{"formula": "GaP (100)/cubic ZnS (100) junction, fit 2", "xc": "r²SCAN+rVV10", "distance between the closest film and substrate atoms [Å]": 2.30}
{"formula": "CoSn2 (100)/AlN (0001)A junction", "xc": "r²SCAN+rVV10", "shortest nearest-neighbor distance across the interface [Å]": 2.15, "interfacial dipole shift [eV]": 1.77}
{"formula": "ZrRu (110)/BaSrTi2O6 (100) [perovskite (110)] junction", "xc": "r²SCAN+rVV10", "shortest nearest-neighbor distance across the interface [Å]": 2.01, "interfacial dipole shift [eV]": 0.50}
{"formula": "MoSe2 (0001)/Ge (100) junction", "xc": "r²SCAN+rVV10", "shortest nearest-neighbor distance across the interface [Å]": 2.76, "interfacial dipole shift [eV]": 0.0653}
{"formula": "TiSi (001)/AlInP2 (100) [zincblende (110)] junction", "xc": "r²SCAN+rVV10", "shortest nearest-neighbor distance across the interface [Å]": 2.27, "interfacial dipole shift [eV]": -0.62}
{"formula": "Ni3Se2 (01-12)/MgB7 (010) junction", "xc": "r²SCAN+rVV10", "shortest nearest-neighbor distance across the interface [Å]": 2.00, "interfacial dipole shift [eV]": 0.777}
{"formula": "P42/mnm IrO2(100) on Pm-3m Sr3BiN(110)", "xc": "r²SCAN+rVV10", "shortest nearest-neighbor distance across the interface [Å]": 2.38}
{"formula": "Co2FeAl (110)/GaAs (110) junction", "xc": "r²SCAN+rVV10", "shortest nearest-neighbor distance across the interface [Å]": 2.29, "interfacial dipole shift [eV]": 0.620}
{"formula": "WN (10-12)/BaZnF4 (010) junction", "xc": "r²SCAN+rVV10", "shortest nearest-neighbor distance across the interface [Å]": 2.13, "interfacial dipole shift [eV]": 1.57}
{"formula": "Na (110)/CuBSe2 (101) junction", "xc": "r²SCAN+rVV10", "shortest nearest-neighbor distance across the interface [Å]": 2.61, "interfacial dipole shift [eV]": -1.85}
{"formula": "β-W (111)/Bi2Se3 (0001) junction", "xc": "r²SCAN+rVV10", "shortest nearest-neighbor distance across the interface [Å]": 2.50, "interfacial dipole shift [eV]": -0.567}
{"formula": "Cmcm TiSi2(021) on F-43m AlSb(110)", "xc": "r²SCAN+rVV10", "shortest nearest-neighbor distance across the interface [Å]": 2.41, "interfacial dipole shift [eV]": 0.643}
{"formula": "BaNbO3 (100)/Mg3NF3 (100) junction", "xc": "r²SCAN+rVV10", "shortest nearest-neighbor distance across the interface [Å]": 2.07, "interfacial dipole shift [eV]": 0.78}
{"formula": "TiSi2 (010) [Cmcm]/Ca4As2O (001) junction", "xc": "r²SCAN+rVV10", "shortest nearest-neighbor distance across the interface [Å]": 2.68, "interfacial dipole shift [eV]": 1.27}
{"formula": "NaBr (100)/Ba2BiSbO6 (01-12) junction", "xc": "r²SCAN+rVV10", "shortest nearest-neighbor distance across the interface [Å]": 2.25}
{"formula": "Ag (111)/GaAsO4 (0001) junction, fit 3", "xc": "r²SCAN+rVV10", "shortest nearest-neighbor distance across the interface [Å]": 2.30, "interfacial dipole shift [eV]": -1.18}
{"formula": "Cu3TaSe4 (100)/FeS2 (100) junction", "xc": "r²SCAN+rVV10", "shortest nearest-neighbor distance across the interface [Å]": 2.31}
{"formula": "LaRu2 (111)/TiO2 (101) [P42/mnm] junction", "xc": "r²SCAN+rVV10", "shortest nearest-neighbor distance across the interface [Å]": 2.10, "interfacial dipole shift [eV]": -1.78}
{"formula": "HfIr3 (100)/cubic C (100) junction", "xc": "r²SCAN+rVV10", "shortest nearest-neighbor distance across the interface [Å]": 2.11}
{"formula": "Fm-3m LaMg3(111) on Pa-3 RuTe2(111)", "xc": "r²SCAN+rVV10", "shortest nearest-neighbor distance across the interface [Å]": 2.53, "interfacial dipole shift [eV]": -2.49}
{"formula": "TiN (100)/RuTe2 (100) junction", "xc": "r²SCAN+rVV10", "shortest nearest-neighbor distance across the interface [Å]": 2.92, "interfacial dipole shift [eV]": -1.75}
{"formula": "MoP2 (021)/La2Pd2O5 (111) junction", "xc": "r²SCAN+rVV10", "shortest nearest-neighbor distance across the interface [Å]": 1.62, "interfacial dipole shift [eV]": 1.06}
{"formula": "RuSi (100)/SiO2 (001) [I-42d] junction", "xc": "r²SCAN+rVV10", "shortest nearest-neighbor distance across the interface [Å]": 1.73, "interfacial dipole shift [eV]": -1.65}
{"formula": "Fd-3m C(100) on I-42m Cu2ZnGeS4(001)", "xc": "r²SCAN+rVV10", "shortest nearest-neighbor distance across the interface [Å]": 1.92}
{"formula": "TiN (100)/BaTe3 (100) junction", "xc": "r²SCAN+rVV10", "shortest nearest-neighbor distance across the interface [Å]": 2.76, "interfacial dipole shift [eV]": -2.31}
{"formula": "Na (100)/MgSb2O6 (100) junction", "xc": "r²SCAN+rVV10", "shortest nearest-neighbor distance across the interface [Å]": 2.18, "interfacial dipole shift [eV]": -3.31}
{"formula": "NiB (010)/tetragonal GeO2 (100) junction", "xc": "r²SCAN+rVV10", "shortest nearest-neighbor distance across the interface [Å]": 1.38, "interfacial dipole shift [eV]": -0.60}
{"formula": "BaNb7O9 (001)/InSe (0001) [P63/mmc] junction", "xc": "r²SCAN+rVV10", "shortest nearest-neighbor distance across the interface [Å]": 3.23, "interfacial dipole shift [eV]": -2.95}
{"formula": "SrPd5 (10-10)/Al2TiO5 (011) junction", "xc": "r²SCAN+rVV10", "shortest nearest-neighbor distance across the interface [Å]": 2.10, "interfacial dipole shift [eV]": -0.443}
{"formula": "VNi3 (001)/CdCN2 (01-12) junction", "xc": "r²SCAN+rVV10", "shortest nearest-neighbor distance across the interface [Å]": 1.93, "interfacial dipole shift [eV]": 1.47}
{"formula": "Ta2N (10-10)/SrCaGe (001) junction", "xc": "r²SCAN+rVV10", "shortest nearest-neighbor distance across the interface [Å]": 2.49, "interfacial dipole shift [eV]": 1.77}
{"formula": "Ta6S (10-1)/triclinic HfZrO4 (001) [baddeleyite (001)] junction", "xc": "r²SCAN+rVV10", "shortest nearest-neighbor distance across the interface [Å]": 1.98, "interfacial dipole shift [eV]": -0.261}